Computed values

Calculations on AgNbSiS4 in Amm2, #38 with r2SCAN+rVV10 yield a magnetic moment per formula unit of 0.01 μB.